DFT results

Q: What does HSE06+SOC give for Ge0.96875Sn0.03125/GaAs on GaAs(110)?
A: The valence band offset Ev(Ge0.96875Sn0.03125) − Ev(GaAs) is 0.652 eV, the computed energy gap of Ge0.96875Sn0.03125 is 0.579 eV and the computed energy gap of GaAs is 1.304 eV.